Simulation summary

Ga6MnNi5 (Immm) by PBEsol+DMFT (remark: not the ground state) => largest lasting moment of a d shell in the paramagnet 1.713 μB, largest instantaneous moment of a d shell 2.463 μB, mass enhancement of the quasiparticles 2.405
Ta5Mn4Fe (P4/mmm), (110) surface, 4.3 Å film by PBEsol+DMFT => largest lasting moment of a d shell in the paramagnet 0.792 μB, largest instantaneous moment of a d shell 2.093 μB, mass enhancement of the quasiparticles 1.471
MnNiPdSe6 (P312) by PBEsol+DMFT (remark: not the ground state) => largest lasting moment of a d shell in the paramagnet 3.124 μB, largest instantaneous moment of a d shell 3.371 μB
CoFe2Hf6N6 (Fmmm) by PBEsol+DMFT => largest lasting moment of a d shell in the paramagnet 0.424 μB, largest instantaneous moment of a d shell 1.592 μB, mass enhancement of the quasiparticles 1.715